First-principles data

compound & symmetry & theory & remark & result \\
\hline
Mo2IrNiSi2 & F-43m & PET-OMat-S (machine-learned potential) & - & unit cell volume 1502 Å³; number of atoms in the cell 96; volume per atom 15.65 Å³ \\
FeMn4 & I4/m & PET-OMat-S (machine-learned potential) & - & unit cell volume 112.3 Å³; number of formula units Z 2 \\
In2AlBSb4 & Pmm2 & SCAN & - & unit cell volume (Z = 1) 229.4 Å³ \\
LiMoF4 & Cmmm & r²SCAN+U & - & unit cell volume (12 atoms) 143.4 Å³ \\
KYMo2O6 & P4/mmm & DFT-PBE & - & unit cell volume 124.5 Å³; number of atoms in the cell 10 \\
Ni7PtAl4 & Pm & EAM (force field) & doubtful: it relaxed to a cell whose proportions differ from the given one's by over 8% & unit cell volume (12 atoms) 154.2 Å³ \\
BaPtSe6 & P-1 & DFT-PBEsol & - & unit cell volume (Z = 1) 256.2 Å³ \\
Li2PbGeSe4 & I-42m & DFT-r2SCAN & - & unit cell volume (16 atoms) 384.0 Å³ \\